DFT results

crystal  symmetry  case  functional  remark  result
Pnma CuSbS2(100) on Pnma Ba3GeO(010)  -  -  r2SCAN+rVV10  -  interfacial work of separation 1.36 J/m^2; shortest interfacial contact distance 2.03 Å
MnNb₃O₆  C2/m, no. 12  -  r2SCAN+U  -  ΔH_f -2.6 eV atom⁻¹
indite (FeIn₂S₄)  -  -  r²SCAN  -  mean net atomic charge of Fe from Bader analysis 1.13 e; mean net atomic charge of In from Bader analysis 1.45 e; mean net atomic charge of S from Bader analysis -1.01 e
Ca₃In₂Si₃O₁₂  Ia3̄d, no. 230  Li substitutional on Ca  r2SCAN with HSE06 band edges  further charges may be stable  zero-phonon energy for electron capture at a centre of charge 0 3.96 eV; E_rel (e⁻ capture at q = 0) 1.34 eV; mean energy of the phonons coupled to electron capture by a center of charge 0 66 meV; S (Huang–Rhys, lower bound) for e⁻ capture at q = 0 20.3; configuration-coordinate crossing-point barrier for electron capture by the 0 charge state 1.27 eV; vertical emission energy for radiative electron capture by the 0 state 2.62 eV